First-principles data

compound, symmetry, theory, result
Ba2PdCmO6, No. 225, r2SCAN, unscreened free-carrier plasma energy ħω_p 2.32 eV; lowest plasmon frequency 12.13 eV; percentage of solar radiation absorbed by an opaque slab 70 %; luminous transmittance of a 10 nm thick film 82 %; average interband contribution to Im(ε) in the 800–2500 nm range 6.3
La4Rh2In5, No. 10, r2SCAN, unscreened free-carrier plasma energy ħω_p 3.35 eV; lowest unscreened intraband plasma energy over electric-field directions 2.90 eV; lowest plasmon frequency 11.87 eV; Q_LSP (−ε′/ε″) at 633 nm 0.36; percentage of solar radiation absorbed by an opaque slab 39 %; luminous transmittance of a 10 nm thick film 29 %
Ti2Pd2Pt5, No. 12, r2SCAN, unscreened free-carrier plasma energy ħω_p 3.69 eV; lowest unscreened intraband plasma energy over electric-field directions 3.19 eV; percentage of solar radiation absorbed by an opaque slab 37 %; luminous transmittance of a 10 nm thick film 11 %; hyperbolic bandwidth 0.00 eV; average interband contribution to Im(ε) in the 800–2500 nm range 48
ScRu2Al, Imm2, r2SCAN, unscreened free-carrier plasma energy ħω_p 2.90 eV; lowest unscreened intraband plasma energy over electric-field directions 2.53 eV; lowest plasmon frequency 16.61 eV; percentage of solar radiation absorbed by an opaque slab 44 %; luminous transmittance of a 10 nm thick film 20 %; hyperbolic bandwidth 0.00 eV
CaRhGe, No. 129, r2SCAN, unscreened free-carrier plasma energy ħω_p 3.69 eV; lowest unscreened intraband plasma energy over electric-field directions 3.55 eV; lowest plasmon frequency 14.21 eV; percentage of solar radiation absorbed by an opaque slab 50 %; luminous transmittance of a 10 nm thick film 28 %; hyperbolic bandwidth 0.00 eV
In5Bi2, No. 12, r²SCAN+rVV10, unscreened free-carrier plasma energy ħω_p 5.94 eV; lowest unscreened intraband plasma energy over electric-field directions 4.81 eV; lowest plasmon frequency 11.59 eV; Q_LSP (−ε′/ε″) at 633 nm 0.73; percentage of solar radiation absorbed by an opaque slab 23 %; luminous transmittance of a 10 nm thick film 13 %
Hf2TaCo, P4/mmm, r2SCAN, unscreened free-carrier plasma energy ħω_p 4.49 eV; lowest unscreened intraband plasma energy over electric-field directions 3.11 eV; lowest plasmon frequency 18.85 eV; Q_LSP (−ε′/ε″) at 633 nm 0.26; percentage of solar radiation absorbed by an opaque slab 40 %; luminous transmittance of a 10 nm thick film 23 %
InIr4Te8, No. 216, r²SCAN+rVV10, unscreened free-carrier plasma energy ħω_p 1.31 eV; lowest plasmon frequency 18.07 eV; percentage of solar radiation absorbed by an opaque slab 59 %; luminous transmittance of a 10 nm thick film 35 %; average interband contribution to Im(ε) in the 800–2500 nm range 13
La2NiP, No. 63, r²SCAN+rVV10, unscreened free-carrier plasma energy ħω_p 2.69 eV; lowest unscreened intraband plasma energy over electric-field directions 1.01 eV; lowest plasmon frequency 11.49 eV; percentage of solar radiation absorbed by an opaque slab 53 %; luminous transmittance of a 10 nm thick film 35 %; hyperbolic bandwidth 0.00 eV
NiCo8S8, No. 225, r2SCAN, unscreened free-carrier plasma energy ħω_p 2.30 eV; lowest plasmon frequency 4.44 eV; optical transparency window width ΔE above the plasmon 0.00 eV; percentage of solar radiation absorbed by an opaque slab 40 %; luminous transmittance of a 10 nm thick film 18 %; average interband contribution to Im(ε) in the 800–2500 nm range 41
La2Zn2Al3, No. 12, r2SCAN, unscreened free-carrier plasma energy ħω_p 3.56 eV; lowest unscreened intraband plasma energy over electric-field directions 3.27 eV; lowest plasmon frequency 12.73 eV; Q_LSP (−ε′/ε″) at 633 nm 0.01; percentage of solar radiation absorbed by an opaque slab 40 %; luminous transmittance of a 10 nm thick film 16 %
YNiAl4, No. 63, r2SCAN, unscreened free-carrier plasma energy ħω_p 4.34 eV; lowest unscreened intraband plasma energy over electric-field directions 2.91 eV; lowest plasmon frequency 15.64 eV; percentage of solar radiation absorbed by an opaque slab 39 %; luminous transmittance of a 10 nm thick film 18 %; hyperbolic bandwidth 0.00 eV
FeCo, No. 227, r2SCAN, unscreened free-carrier plasma energy ħω_p 7.30 eV; lowest plasmon frequency 6.96 eV; Q_LSP (−ε′/ε″) at 633 nm 0.32; percentage of solar radiation absorbed by an opaque slab 33 %; luminous transmittance of a 10 nm thick film 24 %; average interband contribution to Im(ε) in the 800–2500 nm range 19
V6FeCo, No. 200, r2SCAN, unscreened free-carrier plasma energy ħω_p 3.28 eV; lowest plasmon frequency 11.68 eV; Q_LSP (−ε′/ε″) at 633 nm 0.29; percentage of solar radiation absorbed by an opaque slab 31 %; luminous transmittance of a 10 nm thick film 11 %; average interband contribution to Im(ε) in the 800–2500 nm range 75
Ca2NiSi3, No. 69, r2SCAN, unscreened free-carrier plasma energy ħω_p 3.34 eV; lowest unscreened intraband plasma energy over electric-field directions 2.14 eV; lowest plasmon frequency 14.14 eV; percentage of solar radiation absorbed by an opaque slab 55 %; luminous transmittance of a 10 nm thick film 38 %; hyperbolic bandwidth 0.00 eV
Y2IrZn16, No. 160, r2SCAN, unscreened free-carrier plasma energy ħω_p 3.18 eV; lowest unscreened intraband plasma energy over electric-field directions 3.00 eV; lowest plasmon frequency 13.56 eV; Q_LSP (−ε′/ε″) at 633 nm 0.29; percentage of solar radiation absorbed by an opaque slab 35 %; luminous transmittance of a 10 nm thick film 22 %
Y2AgGa9, P4/mmm, r2SCAN, unscreened free-carrier plasma energy ħω_p 5.15 eV; lowest unscreened intraband plasma energy over electric-field directions 4.02 eV; lowest plasmon frequency 13.94 eV; Q_LSP (−ε′/ε″) at 633 nm 0.46; percentage of solar radiation absorbed by an opaque slab 27 %; luminous transmittance of a 10 nm thick film 10 %
Y3PdAl3Si2, P-62m, r2SCAN, unscreened free-carrier plasma energy ħω_p 3.12 eV; lowest unscreened intraband plasma energy over electric-field directions 2.69 eV; lowest plasmon frequency 15.14 eV; percentage of solar radiation absorbed by an opaque slab 48 %; luminous transmittance of a 10 nm thick film 22 %; hyperbolic bandwidth 0.00 eV
Au4Al2Sn, No. 166, r2SCAN, unscreened free-carrier plasma energy ħω_p 6.00 eV; lowest unscreened intraband plasma energy over electric-field directions 4.46 eV; lowest plasmon frequency 12.09 eV; Q_LSP (−ε′/ε″) at 633 nm 0.99; percentage of solar radiation absorbed by an opaque slab 22 %; luminous transmittance of a 10 nm thick film 16 %
Sr2Cu7Al12, No. 147, r2SCAN, unscreened free-carrier plasma energy ħω_p 4.53 eV; lowest unscreened intraband plasma energy over electric-field directions 3.99 eV; lowest plasmon frequency 14.10 eV; Q_LSP (−ε′/ε″) at 633 nm 0.35; percentage of solar radiation absorbed by an opaque slab 31 %; luminous transmittance of a 10 nm thick film 18 %
YPo, Fm-3m, r²SCAN+rVV10, unscreened free-carrier plasma energy ħω_p 5.38 eV; lowest plasmon frequency 13.11 eV; Q_LSP (−ε′/ε″) at 633 nm 0.36; percentage of solar radiation absorbed by an opaque slab 48 %; luminous transmittance of a 10 nm thick film 75 %; average interband contribution to Im(ε) in the 800–2500 nm range 4.8
YZrIr4, No. 216, r2SCAN, unscreened free-carrier plasma energy ħω_p 3.64 eV; lowest plasmon frequency 7.98 eV; Q_LSP (−ε′/ε″) at 633 nm 0.00; percentage of solar radiation absorbed by an opaque slab 34 %; luminous transmittance of a 10 nm thick film 9 %; average interband contribution to Im(ε) in the 800–2500 nm range 53
Y3Ni3Ga, No. 63, r2SCAN, unscreened free-carrier plasma energy ħω_p 2.99 eV; lowest unscreened intraband plasma energy over electric-field directions 2.48 eV; lowest plasmon frequency 13.75 eV; Q_LSP (−ε′/ε″) at 633 nm 0.16; percentage of solar radiation absorbed by an opaque slab 39 %; luminous transmittance of a 10 nm thick film 26 %
MgPdZnGa2, No. 11, r2SCAN, unscreened free-carrier plasma energy ħω_p 4.84 eV; lowest unscreened intraband plasma energy over electric-field directions 3.28 eV; lowest plasmon frequency 13.58 eV; Q_LSP (−ε′/ε″) at 633 nm 0.19; percentage of solar radiation absorbed by an opaque slab 37 %; luminous transmittance of a 10 nm thick film 15 %